We ran r2SCAN on SrLa$_4$Al$_4$TiO$_{15}$ (Cmmm) and found that its average QTAIM atomic volume of Sr is 15.0 Å³, its average QTAIM atomic volume of La is 16.7 Å³, its average QTAIM atomic volume of Al is 3.1 Å³, its average QTAIM atomic volume of Ti is 6.4 Å³ and its average QTAIM atomic volume of O is 11.8 Å³. We ran r²SCAN+rVV10 on Sr2SeS (R-3m) and found that its E$_{hull}$ is 6 meV per atom, its crystal binding energy relative to isolated atoms is 4.85 eV per atom and its ρ is 4.13 g cm⁻³. We ran r2SCAN on LiCm$_7$O$_{12}$ (R$\bar{3}$) and found that its bulk modulus B is 143 GPa. When a configurationally random alloy of Fe$_2$Mn$_{0.75}$V$_{0.25}$Al (I4/mmm) is calculated with r2SCAN (remark: The cell didn't keep the structure that is given, since it was strained by 11%, so its values are those of a distorted form), the average sphere-integrated spin moment magnitude per Fe atom is 2.47 μB, the average sphere-integrated spin moment magnitude per Mn atom is 3.22 μB and the average sphere-integrated spin moment magnitude per V atom is 0.82 μB.